Computed values

At the r2SCAN+rVV10 level, a configurationally random alloy of W₀.₆₂₅Cr₀.₃₇₅Te₂ [P6₃/mmc] shows a mixing energy of 30.0 meV/atom, a mixing enthalpy interaction parameter of 0.384 eV per shared site, a total spin moment per atom of 0.00 Bohr magnetons per atom, a crystallographic density Dx of 8.32 g/cm3 and a unit-cell volume increase over the Vegard value of 0.1 %.